SiSe2 (space group #72), ε_[100] = -0.75%, uniaxial; r2SCAN+rVV10; harmonic mean of the directional hole effective masses 1.471 mₑ
MgCdZnO3 (space group P3m1); r2SCAN-L; harmonic mean of the directional hole effective masses 0.695 mₑ
Si (space group #12), (010)-plane biaxial strain: +3.6%; DFT (LDA); harmonic mean of the directional hole effective masses 0.267 mₑ; strain energy Es 31.38 meV per atom; average in-plane stress (tensile positive) 6.562 GPa; vs expt.: unstrained Si (phase not stated): hole mass = 0.16 m_e (smallest effective mass)
SiO2 (space group P6322), -1% uniaxial strain along [1-100]; hybrid DFT (HSE06) (remark: doubtful); harmonic mean of the directional hole effective masses 1.604 mₑ
Au2ScYO6 (space group #10); DFT-PBEsol (remark: doubtful); harmonic mean of the directional hole effective masses 0.948 mₑ
In2O3 (space group #36), (001)-plane biaxial strain: +1.5%; hybrid DFT (HSE06) (remark: doubtful); harmonic mean of the directional hole effective masses 2.843 mₑ
Cd6S5Se (space group #157); DFT-PBEsol; harmonic mean of the directional hole effective masses 0.292 mₑ
K4SiGeAs4 (space group #23); HLE17; harmonic mean of the directional hole effective masses 1.394 mₑ
ZnCaO2 (space group #63); optB88-vdW; harmonic mean of the directional hole effective masses 1.067 mₑ
ZnBaO2 (space group #152), (10-10)-plane biaxial strain: -1.6%; DFT (r2SCAN); harmonic mean of the directional hole effective masses 2.455 mₑ; strain energy Es 3.728 meV per atom; average in-plane stress (tensile positive) -2.039 GPa
Ba4P2IBr (space group #10); DFT (r2SCAN) (remark: doubtful); harmonic mean of the directional hole effective masses 1.650 mₑ
C2N2O6S2 (space group #15), under an applied pressure of 6 GPa; mBEEF (remark: doubtful); harmonic mean of the directional hole effective masses 4.538 mₑ
InAlGa4Sc2O12 (space group #5), ε_[100] = -2%, uniaxial; DFT (r2SCAN) (remark: doubtful); harmonic mean of the directional hole effective masses 2.429 mₑ
ordered AlP0.25As0.75 (space group #121); DFT-PBEsol; harmonic mean of the directional hole effective masses 0.259 mₑ; Hill shear modulus 40.89 GPa; VRH Young's modulus 104.0 GPa; stiffness matrix element C11 112.6 GPa; stiffness matrix element C12 57.34 GPa
C2H3N (space group P21/c), at 6 GPa; rVV10; harmonic mean of the directional hole effective masses 2.511 mₑ
Al4GaAs2Sb3 (space group #119), -1.5% biaxial strain parallel to (001), zero out-of-plane strain; DFT (r2SCAN); harmonic mean of the directional hole effective masses 0.208 mₑ; strain energy Es 5.511 meV per atom; average in-plane stress (tensile positive) -2.245 GPa